Simulation summary

crystal  space group  case  theory  surface ionization potential [eV]
NaH₃O₂  #61  isolated sheet, 1 layer  r2SCAN+D3(BJ)-ATM  5.97
CoMnO₃ (cobalt manganese oxide)  #148  (011̄2)-oriented surface, outermost layer O, subsurface O and Co, from the bulk band edges  r2SCAN+U  6.11
NiPtF₆ (nickel platinum fluoride)  #148  (011̄2)-oriented surface  r2SCAN+rVV10  8.46
ordered Ga₀.₅Al₁.₅O₃(100) slab  #2  outermost layer 2 O, subsurface 2 Al, from the bulk band edges  r2SCAN  8.36